Simulation summary

CaGe on SiGe(001) was studied in r2SCAN with HSE06 band edges, where its electron injection barrier equals 0.708 eV and its hole injection barrier equals 0.327 eV.

Within r2SCAN meta-GGA, CuAg5 (space group Cmmm) is found to have a bulk modulus of 110 GPa.

Within r2SCAN meta-GGA, D-type erbium pyrosilicate is found to have an electron occupation of the 5d subshell per erbium atom of 1.1, a normalized first moment of the occupied Er 5d projected density of states about the VBM of -2.75 eV, an electron occupation of the 3p subshell per silicon atom of 0.9, a normalized first moment of the occupied Si 3p projected density of states about the VBM of -3.91 eV, an electron occupation of the 2p subshell per oxygen atom of 5.1 and a normalized first moment of the occupied O 2p projected density of states about the VBM of -2.20 eV.

Within r2SCAN+rVV10, ordered Hg₀.₅Cd₀.₅S (space group No. 115) is found to have a root-mean-square displacement of mercury along the c axis at 298 K of 0.197 Å, a u_rms,⊥c(Hg, 298 K) of 0.182 Å, a root-mean-square displacement of cadmium along the c axis at 298 K of 0.146 Å, a u_rms,⊥c(Cd, 298 K) of 0.147 Å, a root-mean-square displacement of sulfur along the c axis at 298 K of 0.131 Å and a u_rms,⊥c(S, 298 K) of 0.135 Å.